Task: estimate the rVV10 result for TiHf<sub>3</sub>SSe<sub>7</sub> [P3m1].
Answer: C44 11.19 GPa and Poisson's ratio from the Hill-averaged bulk and shear moduli 0.239

Q: What does r²SCAN+rVV10 with HSE06 band edges give for H in an interstitial position in CuCdAlTe<sub>3</sub> [Cm] (at the chemical potential limit most favorable to the defect)?
A: The E<sub>f</sub>(q = +1, E<sub>F</sub> = E<sub>VBM</sub>) is 1.28 eV, the E<sub>f</sub>(q = 0, E<sub>F</sub> = E<sub>VBM</sub>) is 1.98 eV and the E<sub>f</sub>(q = -1, E<sub>F</sub> = E<sub>VBM</sub>) is 2.10 eV.